First-principles data

* interfacial Se occupying the P site at the Au(001)/InP(001) contact, 1.43×10¹⁴ atoms/cm²: HSE06 (remark: a lone dopant may differ; an idealized interface; the same calculation in r2SCAN failed its lab check on Si and Ge) electron barrier 0.13 eV, hole barrier 1.22 eV